Computed values

O6 Si1 Sr2 Ti1 in P-1, treated as non-magnetic by r²SCAN -> crystallographic density Dx 4.44 g/cm3, cohesive energy per atom 6.24 eV per atom
hcp Lu(10-10) deposited on cubic CaS(100) by r2SCAN+rVV10 (remark: this method failed a lab check: work of separation) -> work of separation W_sep 0.840 J/m2
Ca2 P2 Zn1 in Cmc21 by r²SCAN -> elastic stiffness constant C11 141 GPa, elastic stiffness constant C12 37.1 GPa, elastic stiffness constant C13 32.9 GPa, elastic stiffness constant C22 100 GPa, elastic stiffness constant C23 40.4 GPa, elastic stiffness constant C33 78.1 GPa
NbPt2 deposited on Cd2SeTe(001) by r²SCAN -> interfacial energy per unit area (γ_int) 1.14 J/m2
Eu1 Nb8 O14 in Pbam by r²SCAN (remark: the magnetic order is undecided) -> net magnetic moment μ 0.30 μB per atom
Co1 Ga4 Ir2 Y1 in R-3m by r²SCAN -> closest Co–Ga contact distance 2.50 Å, closest Ir–Ga contact distance 2.52 Å, closest Y–Ga contact distance 2.97 Å
Ba1 Fe1 O6 Os1 in P312 by r2SCAN+U -> E(VB) − E(VB−1) in the spin channel of the valence-band maximum 0.69 eV
Ag3 Au1 In1 (11-20) surface in R3m, 5.9 Å thin film by r²SCAN -> average distance from each atom to its closest neighbor 2.770 Å, vertical distance between the film's topmost and bottommost nuclei 5.427 Å, smallest interatomic separation 2.675 Å